Calculated properties

We ran r2SCAN, of the electrons alone, at long wavelengths on Sc₂O₃ in No. 33 and found that its birefringence is 0.064 and its refractive index is 2.047. When Sc2O3 (cubic, Ia-3) is measured, the refractive index is 1.964.

When WMoO₆ in No. 2 is calculated with r2SCAN+U, of the electrons alone, at long wavelengths, the birefringence is 0.340 and the refractive index is 2.322.